[r²SCAN] Ni substituting for Co at the type-B CoSi2(111)/Si(111) interface, 1.95·10¹⁴ at./cm² (remark: an idealized interface; this method failed its lab check): electron barrier = 0.43 eV, hole barrier = 0.35 eV
[r2SCAN+rVV10 with HSE06 band edges] R-3m PtCoO2(01-12) on F-43m SiC(110) (remark: this method failed a lab check: a barrier's change between two metals on one substrate): electron barrier = 0.58 eV, hole barrier = 1.64 eV